Simulation summary

Q: What does PBEsol give for SiGe7 (space group P3m1)?
A: The conventional cell volume is 183.5 Å³, the number of formula units Z is 1 and the volume per atom is 22.94 Å³.

Task: estimate the r2SCAN result for Re5B6 (space group P63/mmc).
Answer: conventional cell volume 223.5 Å³ and number of atoms in the cell 22

Q: What does HSE06 give for CdSe (space group C2) (remark: doubtful)?
A: The conventional cell volume (12 atoms) is 308.4 Å³.

Task: estimate the HSE06 result for Pb2SnMg3As3Sb3 (space group Cm).
Answer: conventional cell volume (Z = 2) 762.0 Å³

Q: What does r2SCAN give for HgLuBaF7 (space group I4mm)?
A: The conventional cell volume is 280.6 Å³ and the number of atoms in the cell is 20.

Q: What does r2SCAN+rVV10 give for TlPF6 (space group Pa-3)?
A: The conventional cell volume (32 atoms) is 452.8 Å³.

Task: estimate the r2SCAN+U result for R-MnO2.
Answer: conventional cell volume 119.5 Å³, number of formula units Z 4 and volume per atom 9.960 Å³

Q: What does MACE-MPA-0 (machine-learned potential) give for K2SbNbO6 (space group P4/mmm)?
A: The conventional cell volume is 131.6 Å³ and the number of formula units Z is 1.

Q: What does PBE give for BiNaS2 (space group R-3m)?
A: The conventional cell volume (hexagonal axes) is 293.5 Å³, the number of atoms in the cell is 12 and the volume per atom is 24.46 Å³.

Q: What does r2SCAN+U give for Ti8O11 (space group C2/m)?
A: The conventional cell volume (Z = 2) is 413.4 Å³ and the volume per atom is 10.88 Å³.

Q: What does r2SCAN give for La2SnSb (space group R-3m)?
A: The conventional cell volume (hexagonal axes, 12 atoms) is 425.6 Å³.

Q: What does PBEsol give for Pb3Ge2HgTe6 (space group C2/m)?
A: The conventional cell volume (Z = 2) is 711.5 Å³.

Q: What does PBEsol give for hcp Fe?
A: The conventional cell volume (2 atoms) is 19.63 Å³.

Q: What does r2SCAN give for 1:2 ordered perovskite Nb2CaBa3O9?
A: The conventional cell volume (15 atoms) is 221.1 Å³.

Q: What does r2SCAN give for Ga2MgGeN4 (space group R-3)?
A: The conventional cell volume (hexagonal axes) is 2478 Å³, the number of atoms in the cell is 144 and the volume per atom is 17.21 Å³.

Q: What does PBEsol give for SnIn2Hf (space group I-4m2)?
A: The conventional cell volume (Z = 2) is 175.5 Å³ and the volume per atom is 21.94 Å³.

Q: What does r2SCAN give for Al5ZnMg5CsTe14 (space group P1)?
A: The conventional cell volume is 881.7 Å³ and the number of formula units Z is 1.

Task: estimate the r2SCAN result for Cs2Ge2Se5 (space group P21/c).
Answer: conventional cell volume (72 atoms) 2809 Å³

Q: What does PET-MAD-S 1.6+D3(BJ) (machine-learned potential) give for HgNa2SiS2Se2 (space group Fmm2)?
A: The conventional cell volume (32 atoms) is 825.4 Å³.

Task: estimate the WC result for Li2MgH4 (space group I4/mmm).
Answer: conventional cell volume 147.3 Å³ and number of atoms in the cell 14

Q: What does PBE+U give for V6Li2NaO12 (space group P-3)?
A: The conventional cell volume is 214.2 Å³ and the number of formula units Z is 1.

Q: What does PBEsol give for NiAs-type CrTe (space group P63/mmc)?
A: The conventional cell volume (Z = 2) is 83.49 Å³.

Q: What does PBEsol give for elpasolite LaNaCs2Cl6?
A: The conventional cell volume (Z = 4) is 1297 Å³.

Q: What does SevenNet-0 (machine-learned potential) give for TaMnIrAl (space group F-43m)?
A: The conventional cell volume (16 atoms) is 231.7 Å³ and the volume per atom is 14.48 Å³.